Within r2SCAN meta-GGA, tetragonal AmCuBa2O6 (space group I4/mmm) is found to have a size of the spin moment per copper atom with spin-orbit interaction included of 0.54 μ_B, a size of the spin moment per americium atom with spin-orbit interaction included of 3.17 μ_B and a size of the spin moment per oxygen atom with spin-orbit interaction included of 0.07 μ_B.